orthorhombic titanium boride (Ti$_{3}$B$_{4}$) (Immm) by r2SCAN, harmonic, at constant volume → harmonic heat capacity at 298 K by r2SCAN 113.4 J/(mol K)
Sr4RhPd (C2/c) by r2SCAN → energy above hull 45 meV/atom, cohesive energy 3.08 eV/atom, states at Fermi level 0.54 per eV per atom, unenhanced Sommerfeld coefficient 7.62 mJ/(mol K²), density 4.67 g/cm³
hexagonal Ir-Zn-In compound IrZnIn$_{2}$ (P6$_{3}$/mmc) by r2SCAN → energy above hull 54 meV/atom, cohesive energy 3.59 eV/atom, states at Fermi level 0.21 per eV per atom, unenhanced Sommerfeld coefficient 2.00 mJ/(mol K²), density 11 g/cm³, formation energy with spin-orbit coupling -0.232 eV/atom
monoclinic Ba-Ir-Zn-Ga compound Ba$_{2}$Ir$_{2}$Zn$_{3}$Ga (Cm) by r2SCAN → energy above hull 62 meV/atom, cohesive energy 3.60 eV/atom, states at Fermi level 0.58 per eV per atom, unenhanced Sommerfeld coefficient 10.96 mJ/(mol K²), density 8.35 g/cm³, formation energy with spin-orbit coupling -0.384 eV/atom
Sr3AuZn3 (C2/m) by r2SCAN → energy above hull 30 meV/atom, cohesive energy 2.26 eV/atom, states at Fermi level 0.69 per eV per atom, unenhanced Sommerfeld coefficient 11.41 mJ/(mol K²), density 5.45 g/cm³, formation energy with spin-orbit coupling -0.381 eV/atom
orthorhombic Ti-Cr-Rh compound Ti$_{2}$CrRh$_{5}$ (Pbam) by r2SCAN → energy above hull 11 meV/atom, cohesive energy 5.63 eV/atom, states at Fermi level 0.69 per eV per atom, unenhanced Sommerfeld coefficient 12.96 mJ/(mol K²), density 9.79 g/cm³
SiC:H glass (36 at.% Si, 52 at.% C and 12 at.% H, 2.365 g/cc) by r2SCAN+rVV10 (remark: a learned potential made the glass) → vibrational entropy at 300 K 1.115 k_B per atom, zero-point energy 129 meV/atom
BaAl2P2 (P21/c) by r2SCAN → isochoric heat capacity (50 K) 28.0 J/(mol K), isochoric heat capacity (100 K) 61.0 J/(mol K), isochoric heat capacity (200 K) 97.5 J/(mol K), isochoric heat capacity (298 K) 110.5 J/(mol K), isochoric heat capacity (600 K) 121.0 J/(mol K), isochoric heat capacity (1000 K) 123.5 J/(mol K)
tetragonal La-Ir-Sn compound LaIr$_{2}$Sn$_{2}$ (P4/nmm) by r2SCAN → energy above hull 0.0 meV/atom, cohesive energy 5.62 eV/atom, states at Fermi level 0.53 per eV per atom, unenhanced Sommerfeld coefficient 6.20 mJ/(mol K²), density 11.53 g/cm³, formation energy with spin-orbit coupling -0.666 eV/atom
tetragonal ordered Sc$_{2}$Hf$_{0.5}$Zr$_{0.5}$Co$_{3}$ (I4/mmm) by PBEsol+DMFT → electronic heat capacity coefficient γ 22.686 mJ/(mol K²)
C3H4KN7O (P21) by r2SCAN+rVV10 → isochoric heat capacity (50 K) 45 J/(mol K), isochoric heat capacity (100 K) 91 J/(mol K), isochoric heat capacity (200 K) 138 J/(mol K), isochoric heat capacity (298 K) 176 J/(mol K), isochoric heat capacity (600 K) 272 J/(mol K), isochoric heat capacity (1000 K) 330 J/(mol K)
Sr2ScAlO5 (Ima2) by r2SCAN → vibrational entropy (50 K) 12.6 J/(mol K), vibrational entropy (100 K) 49.5 J/(mol K), vibrational entropy (200 K) 126.9 J/(mol K), vibrational entropy (298 K) 190.8 J/(mol K), vibrational entropy (600 K) 326.7 J/(mol K), vibrational entropy (1000 K) 436.5 J/(mol K)
orthorhombic niobium palladium silicide (NbPdSi) (Pnma), -1% strain applied along the [100] axis by PBEsol+DMFT → electronic heat capacity coefficient γ 4.452 mJ/(mol K²)
monoclinic MnAsO$_{4}$ (P2$_{1}$/c) by r2SCAN+U → vibrational entropy (50 K) 6.0 J/(mol K), vibrational entropy (100 K) 25.2 J/(mol K), vibrational entropy (200 K) 68.4 J/(mol K), vibrational entropy (298 K) 106.2 J/(mol K), vibrational entropy (600 K) 191.4 J/(mol K), vibrational entropy (1000 K) 263.4 J/(mol K)
orthorhombic scandium platinum silicide (Sc$_{2}$PtSi$_{3}$) (Fmmm) by r2SCAN, quasi-harmonic to first order, at constant pressure, with the electrons' part, if any → heat capacity at constant pressure at 300 K by r2SCAN 135.6 J/(mol K)
rhombohedral Hf-V-Zn compound Hf$_{3}$VZn$_{8}$ (R3m) by r2SCAN → energy above hull 3 meV/atom, cohesive energy 3.22 eV/atom, states at Fermi level 0.32 per eV per atom, unenhanced Sommerfeld coefficient 9.1 mJ/(mol K²), density 9.85 g/cm³, formation energy with spin-orbit coupling -0.255 eV/atom